Computed values

r2SCAN+D3(BJ) run on orthorhombic Ga3Sr4Ge [Pmm2, no. 25] finished: mean density of states in a window of roughly ±0.4 eV centred on E_F = 0.604 states/eV per atom